DFT results

Compound & Symmetry & Case & Method & Remark & Result \\
\hline
LaPt2AuSi & P4/nmm & - & DFT-r2SCAN & - & product of resistivity and electron mean free path along the least favourable axis 24.5 ×10⁻¹⁶ Ω m² \\
PuTl3 & Pm-3m & - & DFT (LDA) & - & average DOS within approximately ±0.4 eV of the Fermi level 1.738 states/eV per atom; Hill-averaged shear modulus G_H 31.48 GPa; E_VRH 81.56 GPa; VRH Poisson's ratio 0.295; polycrystalline longitudinal sound velocity 2.743 km/s; transverse sound velocity v_t of the polycrystalline aggregate 1.478 km/s \\
HfZrO4 & Pc & vacancy of Zr next to interstitial H, an ordered alloy & DFT-r2SCAN & the host may rearrange around v_Zr–H_i(+1); the host may rearrange around v_Zr–H_i(0) & transition level ε(+1/0) measured from the VBM 0.45 eV \\
amorphous Ta63Si24La13 oxide & - & - & r²SCAN+rVV10 & a learned potential made the glass & mass per unit volume 6.42 g/cm^3 \\
NbBe2 & Fd-3m & - & DFT-r2SCAN & - & elastic tensor component C11 302 GPa; elastic tensor component C12 87.6 GPa; elastic tensor component C44 111 GPa \\
MgCu2-type YNi₂ & - & - & DFT-r2SCAN & - & mean on-site interatomic force constant (IFC) for Y 114 N/m; mean on-site interatomic force constant (IFC) for Ni 108 N/m \\
monoclinic ordered In₀.₇₅Ga₀.₂₅As₀.₇₅Sb₀.₂₅ & Pm & uniaxial [001] strain of +0.75% & PET-OMat-S (machine-learned potential) & - & ΔE vs. the undeformed cell 0.346 meV per atom; uniaxial stress (+ tensile, − compressive) 0.498 GPa \\
tetragonal ZrAgAl₂ & P4/mmm & - & DFT-r2SCAN & - & volume per atom 17.6 Å^3/atom \\